| Formula | Symmetry | Case | Functional | Volume [Å³ per atom] |
|---|---|---|---|---|
| orthorhombic CrTi2 | #63 | -1.2% uniaxial strain along [010] | r2SCAN | 15 |